Simulation summary

Task: estimate the rigid-ion Morse (force field) result for Mg3ZnGe2O8 (R-3m).
Answer: unit cell volume (hexagonal axes, 42 atoms) 432.0 Å³

Q: What does DFT-PBEsol give for Li2NbBiSe6 (R-3)?
A: The conventional cell volume (hexagonal axes) is 666.6 Å³ and the number of formula units Z is 3.

Task: estimate the DFT-PBEsol result for cubic Na3KCl4 (Pm-3m, #221).
Answer: unit cell volume 196.2 Å³, number of formula units Z 1 and volume per atom 24.52 Å³

Q: What does DFT-r2SCAN give for triclinic AlPdAg5 (P1, #1)?
A: The unit cell volume is 115.8 Å³, the number of formula units Z is 1 and the volume per atom is 16.54 Å³.

Q: What does PET-OMat-S (machine-learned potential) give for tetragonal Pb3S2Te (I4/mmm, #139)?
A: The unit cell volume is 361.1 Å³, the number of atoms in the cell is 12 and the volume per atom is 30.09 Å³.

Q: What does DFT-PBEsol give for trigonal BiCs3SbBr9 (P3m1, #156)?
A: The unit cell volume is 523.6 Å³ and the number of atoms in the cell is 14.

Task: estimate the DFT-r2SCAN result for Hf2Be2Zn (Cmmm).
Answer: volume of the conventional unit cell (10 atoms) 148.5 Å³

Task: estimate the rSCAN result for tetragonal AlAuNb (I4mm, #107).
Answer: cell volume (Z = 2) 99.69 Å³

Q: What does MEAM (force field) give for tetragonal Ca (I4/mmm, #139) (remark: doubtful)?
A: The unit-cell volume (2 atoms) is 85.93 Å³ and the volume per atom is 42.97 Å³.

Task: estimate the PET-MAD-S 1.6 (machine-learned potential) result for SrCaF4 (P4/mmm).
Answer: unit cell volume 89.09 Å³ and number of formula units Z 1

Q: What does rVV10 give for monoclinic W4S2TeSe5 (Cm, #8) (remark: doubtful: it relaxed to a cell whose proportions differ from the given one's by over 8%)?
A: The unit cell volume is 511.6 Å³, the number of formula units Z is 2 and the volume per atom is 21.32 Å³.

Task: estimate the DFT-r2SCAN result for Al2Ga4P2As3Sb (Cm).
Answer: unit cell volume (Z = 2) 549.5 Å³

Task: estimate the DFT-PBEsol result for orthorhombic AgPdSc4 (Cmmm, #65).
Answer: unit-cell volume (12 atoms) 245.1 Å³

Task: estimate the DFT-PBE result for cubic Cu (Fm-3m, #225).
Answer: cell volume V (4 atoms) 47.64 Å³

Task: estimate the revTPSS result for szomolnokite (FeSO4·H2O) (C2/c, #15).
Answer: unit cell volume (36 atoms) 377.6 Å³ and volume per atom 10.49 Å³

Task: estimate the r2SCAN+SOC result for tetragonal Ta2ZrTiSi2 (I4mm, #107).
Answer: cell volume V 208.4 Å³ and number of atoms in the cell 12